Calculated properties

DFT-r2SCAN gives the Mössbauer signal from 57Fe nuclei in orthorhombic Fe₄SrNaAs₄ (Cmmm) an isomer shift at Fe nuclei relative to bcc Fe of 0.34 mm/s, a ΔE_Q(Fe) of 0.56 mm/s, an iron electric field gradient (V_zz) of 3.00 ×10²¹ V/m², an iron electric field gradient (EFG) asymmetry parameter of 0.89 and a spin magnetic moment in the Fe atomic sphere of 2.87 μ_B.

DFT-r2SCAN gives the Mössbauer signal from 57Fe nuclei in orthorhombic Np₂FeN₃ (Immm) an isomer shift at Fe nuclei relative to bcc Fe of 0.13 mm/s, a ΔE_Q(Fe) of 0.15 mm/s, an iron electric field gradient (V_zz) of 0.89 ×10²¹ V/m², an iron electric field gradient (EFG) asymmetry parameter of 0.17 and a spin magnetic moment in the Fe atomic sphere of 2.20 μ_B.